Simulation summary

Compound  Space group  Theory  Result
SiGe$_{7}$  I-42m  GFN1-xTB (tight binding)  unit cell volume 384.7 Å³; number of formula units Z 2
MgScPdNi  F-43m  PET-OMat-S (machine-learned potential)  unit cell volume (Z = 4) 258.3 Å³
TaVCo  Amm2  PBE  unit cell volume (Z = 8) 332.4 Å³
Li$_{2}$YScS$_{4}$  P2/m  PET-OMat-S (machine-learned potential)  unit cell volume (Z = 1) 153.8 Å³